When Cu2PF in No. 115 is calculated with revPBE, the conventional cell volume is 60.19 Å³, the number of formula units Z is 1 and the volume per atom is 15.05 Å³.

We ran DFT (LDA) on Ag2CdSnS2Se2 in No. 42 and found that its unit-cell volume (Z = 4) is 792.6 Å³.

We ran DFT-PBEsol on Cu2InGaO4 in Imm2 and found that its conventional cell volume is 390.6 Å³ and its number of formula units Z is 4.

When TlHoS2 in No. 166 is calculated with r²SCAN+rVV10, the cell volume (hexagonal axes, 12 atoms) is 305.2 Å³.

When La2MgPdO6 in P21/c is calculated with DFT-PBE, the volume of the conventional unit cell is 253.8 Å³ and the number of atoms in the cell is 20.

When Cs2CaSnH6 in No. 99 is calculated with DFT (r2SCAN), the conventional cell volume is 212.1 Å³, the number of formula units Z is 1 and the volume per atom is 21.21 Å³.

When Ti3Ru in No. 225 is calculated with DFT-PBEsol, the volume of the conventional unit cell (16 atoms) is 240.4 Å³.

When HfSi2O6 in No. 21 is calculated with DFT-PBE, the unit cell volume (Z = 2) is 310.0 Å³.

When YbHf2H7 in I4mm is calculated with DFT (r2SCAN), the conventional cell volume is 171.0 Å³ and the number of atoms in the cell is 20.

When TiSi2O6 in No. 21 is calculated with DFT-PBEsol, the unit cell volume is 282.8 Å³ and the number of formula units Z is 2.

When Sr2BaNbO6 in C2/m is calculated with DFT (r2SCAN), the unit cell volume is 329.0 Å³ and the number of atoms in the cell is 20.

When PbSi7 in No. 8 is calculated with PET-OMAD-S (machine-learned potential), the conventional cell volume is 351.9 Å³ and the number of atoms in the cell is 16.

When La6Rh5 in No. 38 is calculated with DFT (r2SCAN), the unit-cell volume is 568.7 Å³, the number of atoms in the cell is 22 and the volume per atom is 25.85 Å³.

We ran r²SCAN+U on LuCu6Ta7O22 in No. 13 and found that its unit-cell volume (Z = 2) is 861.8 Å³.

When CaAgF4 in I4/mcm is calculated with SevenNet-l3i5 (machine-learned potential), the unit cell volume is 345.8 Å³ and the number of formula units Z is 4.

When TlPdF6 in No. 2 is calculated with DFT (r2SCAN), the volume of the unit cell is 113.3 Å³ and the number of formula units Z is 1.

When stannite-type CCdTS is calculated with SevenNet-0 (machine-learned potential), the unit cell volume (Z = 2) is 348.2 Å³.

When AlIn3P4 in P-43m is calculated with DFT-PBEsol, the conventional cell volume is 192.2 Å³, the number of formula units Z is 1 and the volume per atom is 24.03 Å³.

When CI5NS2 in No. 2 is calculated with r²SCAN+D3(BJ), the conventional cell volume (Z = 2) is 665.1 Å³ and the volume per atom is 36.95 Å³.

We ran DFT (r2SCAN) on Tl2MnSnTe4 in No. 121 and found that its cell volume V (Z = 2) is 533.2 Å³.

We ran DFT-PBEsol on GaB3N2Sb2 in No. 156 and found that its volume of the unit cell is 107.1 Å³, its number of formula units Z is 1 and its volume per atom is 13.38 Å³.

When Ti3Pt2N2 in No. 166 is calculated with DFT (r2SCAN), the volume of the conventional unit cell (hexagonal axes) is 256.0 Å³ and the number of formula units Z is 3.

When Lu2ScIr3 in No. 123 is calculated with DFT (r2SCAN), the unit cell volume (6 atoms) is 107.3 Å³.

We ran SevenNet-l3i5 (machine-learned potential) on CdHg6Se5Te2 in No. 160 and found that its cell volume V (hexagonal axes) is 1364 Å³ and its number of formula units Z is 3.